Simulation summary

compound & symmetry & method & volume of the unit cell [Å³] & number of atoms in the cell \\
\hline
Cs$_{2}$Mg$_{3}$SnP$_{4}$ & No. 8 & HSE & 559.2 & 20 \\